Calculated properties

LAK predicts that Mg2SnSiN4 [I-42m] has a volume of the conventional unit cell of 194.9 Å³ and a number of formula units Z of 2.

DFT-r2SCAN predicts that Sc2Pt7RhIn6 [Pm] has a cell volume of 280.5 Å³, a number of formula units Z of 1 and a volume per atom of 17.53 Å³.

PET-OMAD-S (machine-learned potential) predicts that PbZnSeTe [#156] has a unit cell volume (4 atoms) of 126.2 Å³ and a volume per atom of 31.55 Å³.

DFT-PBEsol gives Cs4AgAu3O4 [Fmm2] a volume of the conventional unit cell of 1253 Å³ and a number of formula units Z of 4.

PET-OMat-S (machine-learned potential) predicts that RbNaLiP [#160] has a cell volume (hexagonal axes, 12 atoms) of 347.7 Å³.

DFT-HSE06 gives Hf3TiIr4 [#44] a unit-cell volume (16 atoms) of 267.3 Å³ and a volume per atom of 16.71 Å³.

HISS predicts that CrCu7 [#225] has a cell volume of 403.5 Å³ and a number of formula units Z of 4.

MACE-MPA-0+D3(BJ) (machine-learned potential) predicts that Sn2PtS2Se4 [Cm] has a volume of the unit cell (Z = 2) of 414.3 Å³.